formula & space group & functional & result \\
\hline
Ta3Si & I-4, #82 & MACE-MPA-0 (machine-learned potential) & volume of the unit cell 539.9 Å³; number of atoms in the cell 32 \\
Ga6Pt7Sc4 & Im-3m, #229 & r2SCAN & volume of the unit cell (34 atoms) 558.3 Å³; volume per atom 16.42 Å³ \\
InSb & - & WC & volume of the unit cell (8 atoms) 281.8 Å³ \\
SnLiCsBr4Cl2 & C2, #5 & WC & volume of the unit cell 628.3 Å³; number of formula units Z 2; volume per atom 34.91 Å³ \\
GaCuSrN & P4/nmm, #129 & optB88-vdW & volume of the unit cell (8 atoms) 142.0 Å³; volume per atom 17.74 Å³ \\
cubic perovskite RuBaO3 & Pm-3m, #221 & PBEsol & volume of the unit cell (5 atoms) 62.66 Å³; volume per atom 12.53 Å³ \\
VTaO5 & I4mm, #107 & PET-OMat-S+D3(BJ) (machine-learned potential) & volume of the unit cell (Z = 2) 243.8 Å³; volume per atom 17.42 Å³ \\
Pt5Ni & P4/mmm, #123 & MACE-MPA-0 (machine-learned potential) & volume of the unit cell 89.92 Å³; number of formula units Z 1 \\
rock-salt ScN & Fm-3m, #225 & PBEsol & volume of the unit cell 89.07 Å³; number of formula units Z 4 \\
Rb3TeF & Pm-3m, #221 & r2SCAN & volume of the unit cell 168.8 Å³; number of formula units Z 1; volume per atom 33.75 Å³ \\
CdZn3O4 & Pm-3m, #221 & r2SCAN & volume of the unit cell 85.64 Å³; number of formula units Z 1 \\
SnGe2Si & Cm, #8 & GFN1-xTB (tight binding) & volume of the unit cell 408.2 Å³; number of formula units Z 4; volume per atom 25.51 Å³ \\
Ba3Sc2Cu6In2O5 & Pmm2 & r2SCAN & volume of the unit cell 312.5 Å³; number of formula units Z 1 \\
MoTa & P4/nmm, #129 & EAM (force field) & volume of the unit cell 66.61 Å³; number of atoms in the cell 4; volume per atom 16.65 Å³ \\
Pd3NdSi2 & Imma, #74 & r2SCAN & volume of the unit cell 409.4 Å³; number of formula units Z 4; volume per atom 17.06 Å³ \\
CrCaCl6 & R-3, #148 & LDA & volume of the unit cell (hexagonal axes, Z = 3) 511.5 Å³ \\
half-Heusler CoHfSb & - & revPBE+D3 & volume of the unit cell (Z = 4) 214.3 Å³ \\
Zr6C2O & Pnnm, #58 & PBEsol & volume of the unit cell 292.0 Å³; number of atoms in the cell 18 \\
Ta2O5 & I41/amd & r2SCAN & volume of the unit cell 386.4 Å³; number of atoms in the cell 28 \\
HfMnO3 & R-3, #148 & r²SCANh & volume of the unit cell (hexagonal axes) 363.0 Å³; number of formula units Z 6 \\
Al2GaIn3As6 & Cm, #8 & PBEsol & volume of the unit cell (Z = 2) 609.0 Å³ \\
Sr2BeSiF2 & P63/mmc & r²SCAN+rVV10 & volume of the unit cell 224.9 Å³; number of formula units Z 2 \\
PbSb2O6-type CaSb2O6 & - & PBE & volume of the unit cell 125.2 Å³; number of atoms in the cell 9 \\
SnAuLu & F-43m, #216 & MACE-MPA-0 (machine-learned potential) & volume of the unit cell (Z = 4) 292.8 Å³ \\